First-principles data

Formula; Space group; Functional; Remark; Result
Ti3Co2Ni3; P-62m, No. 189; r2SCAN; -; cell volume (8 atoms) 100.3 Å³
LaNi2PtB; Imma, No. 74; r2SCAN; -; "cell volume 313.4 Å³; number of formula units Z 4"
FeIrRhGe; F-43m; HISS; -; cell volume (16 atoms) 215.9 Å³
Hg3BeS4; I-42m, No. 121; r2SCAN+rVV10; -; "cell volume (16 atoms) 353.6 Å³; volume per atom 22.10 Å³"
Rb5PI2; P4/mmm, No. 123; PET-MAD-S 1.6 (machine-learned potential); doubtful: it relaxed to a cell whose proportions differ from the given one's by over 8%; "cell volume 461.3 Å³; number of formula units Z 1; volume per atom 57.67 Å³"
PtAu; R3m, No. 160; r2SCAN; -; "cell volume (hexagonal axes) 590.0 Å³; number of atoms in the cell 36"
Sc3RhO6; R-3, No. 148; r2SCAN+rVV10; -; "cell volume (hexagonal axes, 30 atoms) 346.8 Å³; volume per atom 11.56 Å³"
HgHfN2; R-3m, No. 166; PET-OMat-S (machine-learned potential); -; "cell volume (hexagonal axes) 183.4 Å³; number of formula units Z 3"